SCAN predicts that PtHg [P4/mmm] has a cell volume (2 atoms) of 34.52 Å³.